Computed values

r²SCAN+rVV10 gives Se3Sn4Te in Pm a density of states at the Fermi energy including spin-orbit interaction of 0.005 per eV per atom. r²SCAN predicts that CoSn in C2/m has a density of states at the Fermi energy including spin-orbit interaction of 0.44 per eV per atom. r²SCAN+rVV10 gives Ba4Bi4Ga in P42/nmc a density of states at the Fermi energy including spin-orbit interaction of 0.39 per eV per atom. r²SCAN gives Sb2TaTi5 in P-4m2 a density of states at the Fermi energy including spin-orbit interaction of 0.62 per eV per atom. r²SCAN gives Ga2HfPd in P4/mmm a density of states at the Fermi energy including spin-orbit interaction of 0.40 per eV per atom. r²SCAN predicts that Fe3Ir6Rh2 in P-1 has a density of states at the Fermi energy including spin-orbit interaction of 0.79 per eV per atom and a cohesive energy Ec including the spin-orbit interaction of 5.79 eV atom⁻¹. r²SCAN gives Cu4AuZn4 in I4/mmm a density of states at the Fermi energy including spin-orbit interaction of 0.28 per eV per atom. r²SCAN gives Al3MgPt4 in Pmma a density of states at the Fermi energy including spin-orbit interaction of 0.25 per eV per atom and a cohesive energy Ec including the spin-orbit interaction of 5.10 eV atom⁻¹.